When K2ClBr (P4/mmm) is calculated with r²SCANh, the unit cell volume is 134.6 Å³ and the number of formula units Z is 1. When SnO2 (No. 20) is calculated with PBE, the unit cell volume is 567.5 Å³, the number of formula units Z is 8 and the volume per atom is 23.65 Å³. When Ti4TaO2 (No. 194) is calculated with r²SCAN, the unit cell volume is 182.8 Å³, the number of atoms in the cell is 14 and the volume per atom is 13.06 Å³. When TiVGe (No. 129) is calculated with r²SCAN+rVV10, the unit cell volume is 89.07 Å³ and the number of formula units Z is 2. When C4Cl4S3 (No. 2) is calculated with rVV10, the unit cell volume is 446.8 Å³ and the number of atoms in the cell is 22. We ran GFN1-xTB (tight binding) on 3C-Ag and found that its unit cell volume (4 atoms) is 75.70 Å³. We ran HSE06 on BaLaNi2Ru2Ge4 (C222) and found that its unit cell volume (20 atoms) is 379.2 Å³. We ran PET-OMat-S+D3(BJ) (machine-learned potential) on In3GaTeSeS2 (No. 8) and found that its unit cell volume is 453.8 Å³ and its number of formula units Z is 2. We ran r²SCAN+D4 on SrZn2O3 (No. 71) and found that its unit cell volume is 146.4 Å³ and its number of formula units Z is 2. We ran r²SCAN on SrPtAgGa2 (P4/nmm) and found that its unit cell volume (Z = 2) is 207.6 Å³. When LiAgFeF6 (No. 5) is calculated with r²SCAN+U, the unit cell volume is 233.1 Å³ and the number of formula units Z is 2. We ran r²SCAN on ThRhAs (No. 186) and found that its unit cell volume is 125.3 Å³ and its number of formula units Z is 2.